DFT results

At the r2SCAN+rVV10 with HSE06 band edges level, half-Heusler NbFeSb(110) deposited on cubic HfO$_2$(110) shows a ΔE$_v$ (NbFeSb relative to HfO$_2$) of 3.25 eV and a ΔE$_c$ (NbFeSb relative to HfO$_2$) of -0.928 eV.